1. NbMo5Pt2 (space group P-4m2): GGA-PBEsol atomic volume 15.5 Å3/atom
2. Rb4ZrS4 (space group P-421c): GGA-PBE magnetization M 0.00 μ_B/atom